rhombohedral MgSe8Sr3Y3 (space group #166) | r2SCAN+rVV10 | ħω_p (intraband, unscreened): 2.40 eV | minimum Drude plasma frequency over polarization directions: 2.33 eV | position of the lowest plasmon resonance: 1.00 eV | transparency window width above the plasmon energy: 2.15 eV | solar absorptance of an opaque sample: 79 % | T_vis of a 10 nm film: 91 %
tetragonal AlCaOSc2 (space group #123) | r2SCAN | ħω_p (intraband, unscreened): 2.89 eV | minimum Drude plasma frequency over polarization directions: 2.62 eV | position of the lowest plasmon resonance: 0.64 eV | transparency window width above the plasmon energy: 0.09 eV | solar absorptance of an opaque sample: 49 % | T_vis of a 10 nm film: 24 %
tetragonal Te3Tl5 (space group #140) | r2SCAN+rVV10 | ħω_p (intraband, unscreened): 2.46 eV | minimum Drude plasma frequency over polarization directions: 1.92 eV | position of the lowest plasmon resonance: 11.67 eV | solar absorptance of an opaque sample: 54 % | T_vis of a 10 nm film: 17 % | width of the hyperbolic region: 0.00 eV
orthorhombic Bi3Sb (space group #25) | r2SCAN+rVV10 | ħω_p (intraband, unscreened): 2.22 eV | minimum Drude plasma frequency over polarization directions: 1.10 eV | position of the lowest plasmon resonance: 5.14 eV | −ε1/ε2 at 633 nm: 0.41 | solar absorptance of an opaque sample: 25 % | T_vis of a 10 nm film: 11 %